Calculations on Cs3Ta2OCl10 [I4/mmm] with r2SCAN+rVV10 yield a Cl 3p PDOS per atom integrated over occupied states of 5.5 and a normalized first moment of the occupied Cl 3p projected density of states about the VBM of -4.46 eV. Calculations on MgIn2Se4 [R-3m] with r2SCAN and r2SCAN+rVV10 yield an ω_LO,max of 291 cm⁻¹. Calculations on FePd3Pt2 [P21/m, no. 11] with r²SCAN yield a Fe 3d PDOS per atom integrated over occupied states of 6.4, a Fe 3d-band center vs. E_F (occupied states) of -3.79 eV, a Pd 4d PDOS per atom integrated over occupied states of 9.3, a Pd 4d-band center vs. E_F (occupied states) of -2.79 eV, a Pt 5d PDOS per atom integrated over occupied states of 9.0 and a Pt 5d-band center vs. E_F (occupied states) of -3.29 eV. Calculations on C16H14Br2N2 [P21/c] with r2SCAN+rVV10 yield a V_zz at the N nucleus of -9.34 ×10²¹ V/m², an asymmetry parameter of the electric field gradient at N of 0.31, a magnitude of e²qQ/h at the N site of 4.61 MHz, a maximum nitrogen nuclear quadrupole resonance (NQR) frequency of 3.82 MHz, a V_zz at the Br nucleus of 72.8 ×10²¹ V/m² and an asymmetry parameter of the electric field gradient at Br of 0.11. Calculations on Sr2Pt3CuGa4 [P-4m2, no. 115] with r²SCAN yield a Pt 5d PDOS per atom integrated over occupied states of 9.1, a Pt 5d-band center vs. E_F (occupied states) of -3.51 eV, a Cu 3d PDOS per atom integrated over occupied states of 9.7, a Cu 3d-band center vs. E_F (occupied states) of -3.17 eV, a Ga 4s PDOS per atom integrated over occupied states of 1.4 and a Ga 4s-band center vs. E_F (occupied states) of -6.59 eV. Calculations on C4H15NO12Si5 [P21] with r2SCAN+rVV10 yield a ΔH_f of -1.47 eV per atom. Calculations on CaLa2HfAs4 [P2/m] with r2SCAN+rVV10 (remark: metallic, and in good metals electrons carry most of the heat) yield a K/G of 1.61, a P-wave velocity V_P of 4.69 km s⁻¹, a transverse sound velocity of 2.73 km s⁻¹, an average sound velocity of 3.03 km s⁻¹, a characteristic Debye temperature Θ of 306 K and a minimum phonon thermal conductivity of 0.65 W/(m·K). With GGA-PBEsol, we obtain for RbAlTe2 [C2/c, no. 15] (cell parameters taken from CsAlTe2) a lowest q = 0 optical phonon frequency ν_opt (minus sign if imaginary) of 17.20 cm⁻¹, a one-third of the trace of the high-frequency dielectric tensor of 4.892 and an isotropically averaged refractive index n(λ → ∞) of 2.212. Calculations on VSe2 [R-3m, no. 166] with r2SCAN+rVV10 yield a reflectivity at 450 nm of 30 %, a reflectivity at 550 nm of 41 %, a reflectivity at 633 nm of 49 % and a reflectivity at 650 nm of 50 %. With r²SCAN, we obtain for VMoNi6 [Pmm2, no. 25] a Re(ε) at 633 nm of 4.9 and an Im(ε) at 633 nm of 49. Calculations on Co2VSe3 [P21/m, no. 11] with r²SCAN yield a G of 16 GPa and an elastic modulus (E) of 40 GPa. Calculations on PbGeO3 [Pm-3m, no. 221] with r²SCAN yield a mean atoms-in-molecules (AIM) charge on Pb of 1.46 e, a mean atoms-in-molecules (AIM) charge on Ge of 2.55 e and a mean atoms-in-molecules (AIM) charge on O of -1.34 e. Calculations on Co(SCN)2 [C2/m] with r2SCAN+rVV10 and PBEsol+U yield a wavenumber ν̃ of the most intense IR line of 2185 cm⁻¹, a highest infrared intensity among the vibrational modes of 1082 km/mol, an IR intensity summed over all modes of 1622 km/mol and an ω_LO,max of 2198 cm⁻¹. Calculations on Co2TiAl [P4/mmm, no. 123] with GGA-PBEsol yield a net magnetic moment μ of 0.17 Bohr magnetons per atom. In the lab, Co2TiAl (L2_1, Fm-3m) shows a saturation moment per atom of 0.175 μB. Calculations on TaNi4Ga [C2/m, no. 12] with r²SCAN yield an unscreened free-electron (Drude) plasma energy of 3.42 eV, a smallest principal value of unscreened ħω_p of 2.99 eV, a lowest bulk plasmon energy of 16.86 eV, a solar energy absorption of an opaque layer of 44 %, a T_vis of a 10 nm film of 24 % and a spectral width of the indefinite-permittivity range of 0.00 eV. With r²SCAN, we obtain for BaSrSn [Pnma, no. 62] a pressure coefficient of the band gap dE_g/dP of -48.1 meV/GPa, a calculated hydrostatic deformation potential of the gap (dE_g/dlnV) of 1.24 eV, a calculated logarithmic volume derivative of the minimum direct bandgap of 1.24 eV and an incompressibility K of 25.8 GPa. With GGA-PBEsol, we obtain for a (11-20)-oriented surface of CaPdSeO6 [P312, no. 149] (5.0 Å thick film) a conduction band minimum below the vacuum level of 5.96 eV. Calculations on Ga2S2Te [Cc, no. 9] with PET-MAD-S 1.6 (machine-learned potential) yield a B_0 of 31 GPa. With r2SCAN+rVV10, we obtain for La2Cl5 [P21/m, no. 11] (T = 600 K) a median heat-carrier MFP of 14 nm, a median group velocity v_g of the heat carriers of 2.0 km s⁻¹ and a median lifetime of heat-carrying phonons of 5.6 ps. With r²SCAN, we obtain for Ca2ZnAl6 [C2/m, no. 12] a Fermi-level DOS projected onto Ca 3d orbitals (per eV per Ca atom) of 0.37, a Fermi-level DOS projected onto Zn 3d orbitals (per eV per Zn atom) of 0.015 and a Fermi-level DOS projected onto Al 3p orbitals (per eV per Al atom) of 0.26. Calculations on Cu2CoCl4 [I-42m, no. 121] with r2SCAN+U yield an in-plane electron effective mass m*_ab of 18 mₑ and an electron effective mass along the c axis of 11 mₑ. With r²SCAN, we obtain for PdCu3Au4 [P4/mmm, no. 123] a cell volume per atom of 14.9 Å³/atom. Calculations on the 193Ir Mössbauer parameters of Mg6Ir5In [Cmmm, no. 65] with r²SCAN yield a mean isomer shift δ with respect to metallic iridium of -0.24 mm/s. With r2SCAN+rVV10 with HSE06 band edges, we obtain for an O antisite on the As site in Sr4As2O [I4/mmm, no. 139] an ε(1+/0) − E_v of 1.34 eV and an E_c − ε(1+/0) of 0.49 eV.